Simulation summary

Crystal  Symmetry  Theory  Result
TlSe-type InGaTe2  -  DFT (LDA)  conventional cell volume 435.1 Å³; number of formula units Z 4; volume per atom 27.19 Å³
B20 CoSi  P213  DFT (PBEsol)  unit cell volume 84.31 Å³; number of formula units Z 4; volume per atom 10.54 Å³